Q: What does DFT (r2SCAN) give for Pd12CuAl3 [P4/mmm]?
A: The interband ε2 (3 eV) is 12 and the interband ε2 (5 eV) is 6.0.

Task: estimate the DFT (PBEsol) result for Fe11Si5 [Pm-3m].
Answer: density of states within about 0.4 eV of the Fermi level 0.775 states/eV per atom, spin polarisation near the Fermi level 39.89 %, shear modulus (Hill average) 126.6 GPa, Young's modulus (Hill average) 326.7 GPa, elastic constant C11 371.3 GPa and elastic constant C12 204.1 GPa